Calculated properties

formula, symmetry, case, functional, remark, result
Ti2Pt2GeSi, R3m, -, PBEsol, -, frequency of the lowest Γ-point optical mode (negative values denote imaginary frequencies) 58.99 cm⁻¹
Sc3InS6, R3, "N on S's site, site 9b at 0.0 0.69 0.6", HSE06, further charges may be stable, E(3+/+) - E_VBM 0.46 eV; E_CBM - E(3+/+) 1.95 eV; E(+/-) - E_VBM 0.61 eV; E_CBM - E(+/-) 1.80 eV
CsHg2PuBr8, P-1, -, r²SCAN+rVV10, -, magnetic moment at the Pu site 4.79 Bohr magnetons
tetragonal Y2Pd3AgAl4, "P-4m2, No. 115", -, r2SCAN, -, interband imaginary permittivity ε″ at 0.5 eV 108; interband imaginary permittivity ε″ at 0.75 eV 42; interband imaginary permittivity ε″ at 1 eV 28; interband imaginary permittivity ε″ at 1.25 eV 19; interband imaginary permittivity ε″ at 1.5 eV 14; interband imaginary permittivity ε″ at 2 eV 7.5
monoclinic Cs3KIn2Br6, "C2/m, No. 12", -, r²SCAN+rVV10 shifted to the HSE06 gap, -, zero-frequency electronic refractive index 1.86; clamped-ion dielectric permittivity ε(∞) 3.48; refractive index at a wavelength of 589 nm 1.93; birefringence in the long-wavelength limit 0.040; birefringence Δn at 589 nm 0.046; νd 17
wurtzite BeSe(11-20) surface, "P6_3mc, No. 186", -, r²SCAN+rVV10, -, surface energy per unit area 0.65 J m⁻²
wurtzite BN, -, electron carriers, HSE06 + spin-orbit coupling, -, thermoelectric power (TEP) at room temperature with doping of 1e+18 per cubic centimetre -437 uV/K; thermoelectric power (TEP) at room temperature with doping of 1e+19 per cubic centimetre -244 uV/K; thermoelectric power (TEP) at room temperature with doping of 1e+20 per cubic centimetre -86 uV/K
Al2GeSe, I-42d, "(001) surface, ending in half a plane of Al over GeSe, from the bulk band edges", r2SCAN, -, surface electron affinity (EA) 4.27 eV